DFT results

At the r²SCAN level, NbTi₆Zn [#123] shows a volume of the conventional unit cell of 135.8 Å³ and a number of formula units Z of 1.
According to HSE06, InO₂Rb [#61] has a volume of the conventional unit cell of 1260 Å³ and a number of formula units Z of 16.
At the r²SCAN level, YMoB3 [P21/m] shows a volume of the conventional unit cell of 115.1 Å³ and a number of formula units Z of 2.
At the BEEF-vdW level, HfS₂Se₂Sn [#6] shows a volume of the conventional unit cell of 163.5 Å³ and a number of formula units Z of 1.
At the CHGNet 0.3.0 (machine-learned potential) level, rhombohedral FeLaO₃ shows a volume of the conventional unit cell (hexagonal axes) of 375.0 Å³ and a number of formula units Z of 6.
At the r²SCAN level, AsB₃InSb₃ [#156] shows a volume of the conventional unit cell (Z = 1) of 167.8 Å³.
According to MEAM (force field), 15R-CSi [#160] has a volume of the conventional unit cell (hexagonal axes, 30 atoms) of 305.1 Å³ and a volume per atom of 10.17 Å³.
According to r²SCAN, Si₃Ti₂Y₂ [#15] has a volume of the conventional unit cell of 2675 Å³ and a number of formula units Z of 20.
According to PBEsol, CdSnTeO6 [P312] has a volume of the conventional unit cell (9 atoms) of 116.3 Å³.
According to PBEsol, AsIn₂Sb [#115] has a volume of the conventional unit cell of 125.6 Å³, a number of atoms in the cell of 4 and a volume per atom of 31.39 Å³.
According to PBE+D3(BJ), HfSiSe [P4/nmm] has a volume of the conventional unit cell (Z = 2) of 105.6 Å³ and a volume per atom of 17.61 Å³.
At the r²SCAN level, Cu₄Pd₃Sn₃ [#156] shows a volume of the conventional unit cell (10 atoms) of 176.2 Å³.
According to rev-vdW-DF2, MnPSe₃ [#12] has a volume of the conventional unit cell (20 atoms) of 456.7 Å³.
According to PET-OMat-S (machine-learned potential), B₆Ba₂NiO₁₂ [#148] has a volume of the conventional unit cell (hexagonal axes, 63 atoms) of 745.3 Å³.
At the HSE06 level, Li3FeN2 [Ibam] shows a volume of the conventional unit cell of 223.7 Å³ and a number of atoms in the cell of 24.
At the PBEsol level, Cu₃Ni₂Y₃ [#189] shows a volume of the conventional unit cell (8 atoms) of 141.1 Å³.
According to PET-OMat-S (machine-learned potential), K3RbNa4Te4 [P-43m] has a volume of the conventional unit cell (12 atoms) of 493.1 Å³.
At the HSE06 level, CaOPbPo [#129] shows a volume of the conventional unit cell of 211.8 Å³, a number of formula units Z of 2 and a volume per atom of 26.47 Å³.
At the r²SCAN level, Ca₂P₄Ru [#61] shows a volume of the conventional unit cell of 541.2 Å³ and a number of formula units Z of 4.
According to PBEsol, Ge₅S₂SnTe₄ [#8] has a volume of the conventional unit cell of 595.2 Å³ and a number of formula units Z of 2.
At the HSE06 level, As₃Be₄Na [#123] shows a volume of the conventional unit cell of 130.3 Å³ and a number of formula units Z of 1.
According to r²SCAN, CuNb₂Pt₉ [#123] has a volume of the conventional unit cell of 183.2 Å³ and a number of atoms in the cell of 12.
At the r²SCAN level, CsCuF₆ [#148] shows a volume of the conventional unit cell (hexagonal axes) of 393.2 Å³ and a number of formula units Z of 3.
According to PET-OMat-S (machine-learned potential), Be6TeSe5 [Cm] has a volume of the conventional unit cell of 437.0 Å³, a number of atoms in the cell of 24 and a volume per atom of 18.21 Å³.